Computed values

## Y3Sn4 in Cmcm, No. 63
PET-MAD-S 1.6 (machine-learned potential) results
unit cell volume: 768.0 Å³
number of formula units Z: 4

## FrPb2F5 in I4/mmm, No. 139
r²SCAN results
unit cell volume: 317.7 Å³
number of formula units Z: 2
volume per atom: 19.86 Å³

## MgHg2Cd2Te5 in Cm, No. 8
r²SCAN+rVV10 results
unit-cell volume: 688.0 Å³
number of formula units Z: 2
volume per atom: 34.40 Å³

## Li4CaHgSn2 in R-3m, No. 166
MACE-MPA-0 (machine-learned potential) results
volume of the conventional unit cell (hexagonal axes): 503.6 Å³
number of formula units Z: 3

## Rb2K2ZnBi2 in R-3m, No. 166
N12 results
unit cell volume (hexagonal axes): 1006 Å³
number of formula units Z: 3

## BiAsO4 in Pbcn, No. 60
LDA results
unit cell volume (24 atoms): 306.8 Å³
volume per atom: 12.78 Å³

## Li2Mg2S3 in R-3m, No. 166
r²SCAN+rVV10 results
cell volume (hexagonal axes): 342.7 Å³
number of atoms in the cell: 21

## full-Heusler Fe2TaAl in Fm-3m
PBE results
unit cell volume (Z = 4): 206.2 Å³
volume per atom: 12.89 Å³